DFT results

## Sr2Mg(BO3)2 (space group C2/m, monoclinic), for T = 300 K
DFT-r2SCAN results
median mean free path of heat-carrying phonons: 20 nm
median speed of heat-carrying phonons: 3.2 km s⁻¹
median lifetime of heat-carrying phonons: 4.8 ps

## Cs6OS2 (space group P21/c, monoclinic)
r2SCAN+rVV10 results
average Bader charge of Cs: 0.73 e
average Bader charge of O: -1.41 e
average Bader charge of S: -1.49 e

## La8CoAg2 (space group C2/m, monoclinic)
DFT-r2SCAN results
number of electrons in occupied 5d states per La atom: 2.3
DOS-weighted average of E − E_F over occupied La 5d states: -1.13 eV
number of electrons in occupied 4f states per La atom: 0.1
DOS-weighted average of E − E_F over occupied La 4f states: -0.96 eV
number of electrons in occupied 3d states per Co atom: 7.9
DOS-weighted average of E − E_F over occupied Co 3d states: -1.68 eV

## FeNi2 (space group P-3m1, trigonal)
EAM (force field) results
volume per atom: 11 Å³/atom

## Fe2ZrIn (space group Pmma)
DFT-r2SCAN results
nearest-neighbour Fe–Fe distance: 2.43 Å
distance between the nearest iron and zirconium atoms: 2.62 Å
distance between the nearest iron and indium atoms: 2.72 Å

## VOF3 (space group Pna21, orthorhombic)
r2SCAN+rVV10 shifted to the HSE06 gap results
refractive index along the a axis at 589 nm: 1.86
n (E ∥ b, λ = 589 nm): 1.89
refractive index for 589 nm light polarised parallel to the c-axis: 1.84

## LiLa3B2O8 (space group P-3m1, trigonal)
DFT-r2SCAN results
volume per atom: 11 Å³/atom

## BaCaMgSb2 (space group Cmc21, orthorhombic)
HSE06 + SOC results
Seebeck coefficient S_c of the undoped material at 300 K: 755 μV K⁻¹
Seebeck coefficient S_c of the undoped material at 600 K: 411 μV K⁻¹
Seebeck coefficient S_c of the undoped material at 900 K: 289 μV K⁻¹

## Mn3CuAl4 (space group Pmmm, orthorhombic)
PBEsol+DMFT results
largest screened d-shell local moment in the paramagnetic phase: 1.989 μB
maximum equal-time d-shell moment: 2.570 μB
ratio of the quasiparticle effective mass to the band mass: 3.650

## RbKCl6 (space group P2/m)
r2SCAN+rVV10 shifted to the HSE06 gap results
theoretical E_onset − E_g: 0.12 eV
photon energy at which the direct absorption coefficient reaches 10 μm⁻¹: 3.91 eV
direct contribution to the absorption coefficient at 589 nm: 0.00 per μm
ideal PCE at 0.5 μm absorber thickness (direct transitions only): 0.2 %

## NdCr4Al8 (space group I4/mmm), (101) surface, ending in half a plane of Al over Al and Cr2Al2
DFT-r2SCAN results
work function Φ: 4.4 eV

## YZnInSe3 (space group Cmcm, orthorhombic)
r2SCAN+rVV10 results
number of electrons in occupied 4d states per Y atom: 1.9
number of electrons in occupied 3d states per Zn atom: 10
barycentre of the filled part of the Zn 3d band referenced to the valence band edge E_v: -7.21 eV
number of electrons in occupied 5s states per In atom: 1.9
barycentre of the filled part of the In 5s band referenced to the valence band edge E_v: -3.05 eV
number of electrons in occupied 5p states per In atom: 0.9

## In0.125Al0.5Ga0.375N/Al0.125Ga0.875N on GaN(0001)
HSE06 + SOC results
remark: this method failed a lab check: barrier for holes
VBO (In0.125Al0.5Ga0.375N − Al0.125Ga0.875N): -0.012 eV

## MnPd4Sn (space group C2/m, monoclinic)
DFT-r2SCAN results
unscreened plasma frequency: 4.67 eV
rms band velocity at the Fermi level: 6.33 ×10⁵ m/s
ρ_0 × λ: 14.9 ×10⁻¹⁶ Ω m²
minimum plasma energy ħω_p: 4.01 eV
largest intraband plasma frequency: 5.12 eV
resistivity–mean free path product along the best axis: 12.7 ×10⁻¹⁶ Ω m²

## La3PSe6 (space group Cmc21, orthorhombic)
r2SCAN+rVV10 and r2SCAN results
remark: signs depend on the cell's orientation
piezoelectric charge constant (d15): -3.0 pC/N
piezoelectric charge constant (d24): 0.6 pC/N
piezoelectric charge constant (d31): -1.0 pC/N
piezoelectric charge constant (d32): -2.4 pC/N
piezoelectric charge constant (d33): 5.5 pC/N

## Rb2CuCdF6 (space group Cmmm, orthorhombic)
r2SCAN+U results
energy above the ground-state hull: 14 meV atom⁻¹
calculated density: 4.97 g/cm3